Computed values

Sc₄O₂SbTe [P-6m2, hexagonal] | r²SCAN (remark: doubtful) | c-axis ρ_e-ph at 300 K: 309.3 μΩ-cm | EPC constant λ: 0.530